{"compound": "BeMn₂GeO₄", "space_group": "C222₁", "method": "PBE+U", "total spin moment per formula unit [μB]": 0.00}
{"compound": "Y₂Mn₄SnSi₃", "space_group": "Amm2", "method": "r2SCAN", "remark": "another spin order may be lower", "magnetic moment per formula unit [μB]": 9.34}
{"compound": "Lu2Co12P7", "space_group": "P-6", "method": "r2SCAN", "magnetic moment [μB/formula unit]": 6.36}
{"compound": "ZrW2", "space_group": "Fd-3m", "method": "PBE", "total magnetic moment per formula unit [μB]": 0.00}
{"compound": "Li₂Ni₃C", "space_group": "P4₃32", "method": "PBE", "net magnetic moment [μB/formula unit]": 0.00}
{"compound": "NaLi₂Sb", "space_group": "F4̄3m", "method": "r2SCAN", "total spin moment [μB per formula unit]": 0.00}
{"compound": "VSTe", "space_group": "P3m1", "method": "HISS", "remark": "other calculations of this phase find no net moment", "net magnetic moment [μB/formula unit]": 1.45}
{"compound": "Cs₃Fe₂NiF₉", "space_group": "C2", "method": "PBE+U", "remark": "another spin order may be lower", "total magnetic moment per formula unit [μB]": 2.00}